Simulation summary

| crystal | space group | system | method | remark | result |
|---|---|---|---|---|---|
| monoclinic SrCuInTe3 | P2_1/m, no. 11 | - | r²SCAN+rVV10 | - | m*h,b 0.21 mₑ; effective mass of holes at 20° to the bc-plane normal 8.5 mₑ; hole band mass in a direction inclined at 20° to [001] 34 mₑ |
| trigonal Ca2GdO3 | P-3m1, no. 164 | - | r²SCAN | - | mean Bader effective charge QB of Ca 1.48 e; mean Bader effective charge QB of Gd 1.61 e; mean Bader effective charge QB of O -1.52 e |
| tolbachite (CuCl2) | C2/m, no. 12 | - | r²SCAN+rVV10 | without LO-TO splitting | top zone-centre optical mode 311 cm-1 |
| Cs2MgI2Cl2 | I4/mmm | - | r²SCAN | - | heat of formation -1.92 eV/atom |
| hexagonal LaPdAu4 | P-6m2, no. 187 | - | r²SCAN | - | real part ε1 of the complex permittivity for 633 nm light -2.4; Im(ε) at 633 nm 13 |
| monoclinic MoCo2NiSi5 | Cm, no. 8 | - | BEEF-vdW | doubtful: it includes the strain energy of another functional's geometry | heat of formation -0.30 eV/atom |
| orthorhombic Zn2PN3 | Cmc2_1, no. 36 | [100] axis strained uniaxially by +1% | r²SCAN | - | strain energy 0.907 meV per atom; uniaxial stress σ (positive in tension) 2.791 GPa |
| CdPd3O4 | Pm-3n | holes | r²SCAN + SOC | The undoped crystal's own electrons and holes change the coefficient by 10 μV/K or more up to 10²⁰ per cm³ at 300 K, up to 10²¹ at 600 K and up to 10²¹ at 900 K, and the second set's often at heavier doping and lower temperature too. Those values, of which some even have their sign reversed, hang on the overlap, and on giving electrons and holes the same relaxation time. r2SCAN can close a real gap | Seebeck coefficient α for a doping density of 1e+18/cm³ at 600 K 18 μV K⁻¹; Seebeck coefficient α for a doping density of 1e+19/cm³ at 600 K 19 μV K⁻¹; Seebeck coefficient α for a doping density of 1e+20/cm³ at 600 K 30 μV K⁻¹; Seebeck coefficient α for a doping density of 1e+21/cm³ at 600 K 90 μV K⁻¹ |